crystal; space group; method; formation energy per atom [eV atom⁻¹]
orthorhombic YSbSe3; Pnma; r²SCAN; -1.17